DFT results

| crystal | space group | case | theory | result |
|---|---|---|---|---|
| magnesium orthogermanate | Imma | - | DFT (r2SCAN) | lattice parameter a 5.871 Å; cell length b 5.891 Å; unit-cell parameter c 8.356 Å |
| AgNbxSb1−xO3 (x = 0.5)/K0.5Ag0.5Ta0.5Nb0.5O3 interface on AgNb0.5Sb0.5O3(001) | - | - | a dielectric-dependent hybrid+SOC | valence band step from K0.5Ag0.5Ta0.5Nb0.5O3 to AgNb0.5Sb0.5O3 0.140 eV; calculated energy gap of AgNb0.5Sb0.5O3 3.405 eV; calculated energy gap of K0.5Ag0.5Ta0.5Nb0.5O3 3.045 eV |
| Cu2MnSbS4 | I-42m | - | DFT (r2SCAN) | absolute local spin moment on Mn including SOC 4.00 μ_B; net spin magnetic moment including spin–orbit interaction 4.03 μB per formula unit |
| Co-Ga-Al compound Co2GaAl | Fm-3m | (111) surface, outermost layer a half layer of Al, subsurface Co | DFT (r2SCAN) | outward relaxation of surface Al atoms relative to the slab center -0.05 Å |